Within r2SCAN, C14 MgZn2 is found to have a Mg RMS displacement per axis at 298 K of 0.104 Å and a Zn RMS displacement per axis at 298 K of 0.098 Å.

KCuO2 in Cmcm, No. 63 was studied in r2SCAN, where its electron effective mass along c equals 0.68 m_0, its electron effective mass along b equals 3.6 m_0 and its m_e*[100] equals 6.9 m_0.